First-principles data

Within WC, Li3Au (Fm-3m) is found to have a density of states N(E) averaged over approximately EF ± 0.2 eV of 0.331 states/eV per atom and a mean Fermi speed of 7.280 10⁵ m/s.

CaRuN (No. 131) was studied in SCAN+rVV10, where its density of states N(E) averaged over approximately EF ± 0.2 eV equals 0.521 states/eV per atom.